DFT results

Within PET-MAD-S 1.6 (machine-learned potential), Zn₅S₃Te₂ (space group I4̄m2) is found to have a volume of the unit cell of 458.2 Å³ and a number of atoms in the cell of 20.

GaInO₃ (space group R3c) was studied in MACE-MPA-0 (machine-learned potential), where its volume of the unit cell (hexagonal axes) equals 342.9 Å³, its number of atoms in the cell equals 30 and its volume per atom equals 11.43 Å³.